Simulation summary

Within PBEsol, Ba2YAg5S6 in C2/m is found to have a low-frequency dielectric constant of 15. Ba2Cu(BO3)2 in C2/m was studied in r2SCAN and HSE06, where its low-frequency dielectric constant equals 9. Within PBEsol, NaLuP2O6 in R3 is found to have a low-frequency dielectric constant of 11. Within PBEsol, yttrium oxyorthogermanate in Cmc21 (+2% (001) biaxial strain) is found to have a low-frequency dielectric constant of 15.